Simulation summary

## Hf2NbC3 (P-3m1, No. 164)
the Boltzmann equation for a metal (on r²SCAN's electron-phonon coupling, with PBEsol's spin-orbit correction) results
mean free path of electrons at 300 K in r2SCAN, with any correction for spin-orbit coupling: 5.5 nm
phonon-limited resistivity at 300 K in r2SCAN, with any correction for spin-orbit coupling: 27.13 μΩ cm
resistivity at 300 K of a square wire 8 nm wide in r2SCAN, with any correction for spin-orbit coupling: 46.8 μΩ cm
Drude lifetime of the electrons at 300 K in r2SCAN, with any correction for spin-orbit coupling: 7.9 fs
ratio of the highest to the lowest resistivity by direction in r2SCAN, with any correction for spin-orbit coupling: 1.04
phonon-limited resistivity at 300 K along the best direction in r2SCAN, with any correction for spin-orbit coupling: 26.45 μΩ cm

## ScZr3N4 (Pm-3m, No. 221)
phonons alone in r²SCAN, at 300 K results
mean free path of electrons at 300 K in r2SCAN, with any correction for spin-orbit coupling: 6.7 nm
phonon-limited resistivity at 300 K: 12.72 μΩ cm

## YPtSn (Pnma)
the Boltzmann equation for a metal (on r²SCAN's electron-phonon coupling, with PBEsol's spin-orbit correction) results
mean free path of electrons at 300 K in r2SCAN, with any correction for spin-orbit coupling: 6.1 nm
phonon-limited resistivity at 300 K in r2SCAN, with any correction for spin-orbit coupling: 37.52 μΩ cm
resistivity at 300 K of a square wire 8 nm wide in r2SCAN, with any correction for spin-orbit coupling: 35.5 μΩ cm
Drude lifetime of the electrons at 300 K in r2SCAN, with any correction for spin-orbit coupling: 10.0 fs
ratio of the highest to the lowest resistivity by direction: 2.63
phonon-limited resistivity at 300 K along the best direction: 23.42 μΩ cm